HfO(SO₄) [Cmcm], element: O
functional: r2SCAN, with a core hole
mean E_B(O 1s) with the core hole included: 530.33 eV
range of O 1s core-level binding energies across sites: 2.74 eV